DFT results

When MnCo$_2$Ni$_8$ [C2/m] is calculated with r²SCAN with spin–orbit coupling, the spin magnetisation is 1.28 T.
When Sc$_2$TiCo$_3$ [Cmmm] is calculated with r²SCAN with spin–orbit coupling, the spin magnetisation is 0.17 T.
When CaEu(OH)$_2$Cl$_2$ [P3m1] is calculated with r²SCAN with spin–orbit coupling, the spin magnetisation is 0.60 T.